Computed values

PET-OMat-S (machine-learned potential) run on Sc6B2TlSn (Fm-3m, cubic) finished: cell volume (Z = 4) = 815.5 Å³
PBE+U run on rubidium potassium manganese oxide (Rb2KMn2O4) (Cmcm, orthorhombic) finished: cell volume = 724.7 Å³, number of atoms in the cell = 36, volume per atom = 20.13 Å³
DFT-r2SCAN run on PaTaN3 (Pnma) finished: cell volume (Z = 4) = 235.4 Å³
WC run on aluminum tantalum oxide (AlTaO4) (C2/m, monoclinic) finished: cell volume (24 atoms) = 284.2 Å³
vdW-DF-C09 run on aluminum boride (AlB2) (P6/mmm, hexagonal) finished: cell volume (Z = 1) = 25.92 Å³
PET-OMat-S (machine-learned potential) run on alpha-Fe finished: cell volume (2 atoms) = 22.77 Å³, volume per atom = 11.39 Å³
r²SCAN+rVV10 run on C4H12AlN (P21/c, monoclinic) finished: cell volume = 631.4 Å³, number of atoms in the cell = 72
DFT-HSE06 run on calcium scandium oxide (Ca2Sc2O5) (P4/mmm, tetragonal) finished: cell volume (9 atoms) = 122.5 Å³
MS-B86bl run on Ca-Rh-In compound Ca2Rh3In (R-3m, rhombohedral) finished: cell volume (hexagonal axes) = 349.4 Å³, number of atoms in the cell = 18
DFT-PBEsol run on AuInSn2 (P4/mmm) finished: cell volume = 93.94 Å³, number of atoms in the cell = 4
DFT-PBEsol run on Mg-Ag compound MgAg3 (I4/mmm, tetragonal) finished: cell volume (Z = 2) = 135.7 Å³
optB88-vdW run on ordered Zr2In0.5Ga0.5 (C2/m, monoclinic) finished: cell volume (12 atoms) = 260.5 Å³, volume per atom = 21.71 Å³
PBE+D3(BJ) run on NbWSeS3 (Cm, monoclinic) finished: cell volume (24 atoms) = 444.0 Å³
DFT-r2SCAN run on Li3Cd2NbO6 (Fddd) finished: cell volume (Z = 8) = 1037 Å³, volume per atom = 10.80 Å³
DFT-HSE06 run on wurtzite BeTe (P63mc) finished: cell volume = 89.36 Å³, number of atoms in the cell = 4
DFT-r2SCAN run on In2GeTe (I-42d) finished: cell volume (16 atoms) = 523.8 Å³, volume per atom = 32.74 Å³
CHGNet 0.3.0+D3(BJ) (machine-learned potential) run on HfVI6 (C2/m) finished: cell volume (Z = 2) = 542.0 Å³
DFT-HSE06 run on Zn3AlGa4 (R-3m) finished: cell volume (hexagonal axes) = 412.8 Å³, number of formula units Z = 3, volume per atom = 17.20 Å³
DFT (LDA) run on Zr-Ir-In compound ZrIr2In (Pmmm, orthorhombic) finished: cell volume = 66.77 Å³, number of formula units Z = 1
SCAN run on Ga4Al2PSb5 (P3m1, trigonal) finished: cell volume = 329.6 Å³, number of atoms in the cell = 12
r²SCAN+rVV10 run on (CH3NH3)2NaRuBr6 (C2/m, monoclinic) finished: cell volume (Z = 2) = 664.3 Å³, volume per atom = 13.84 Å³
DFT-r2SCAN run on NbPtAl (Imma) finished: cell volume = 188.8 Å³, number of atoms in the cell = 12, volume per atom = 15.73 Å³
DFT (LDA) run on Xe (P63/mmc, hexagonal) finished: cell volume = 100.1 Å³, number of atoms in the cell = 2
PET-MAD-S 1.6+D3(BJ) (machine-learned potential) run on magnesium telluride (MgTe) (R-3m, rhombohedral) finished: cell volume (hexagonal axes) = 387.8 Å³, number of formula units Z = 6, volume per atom = 32.32 Å³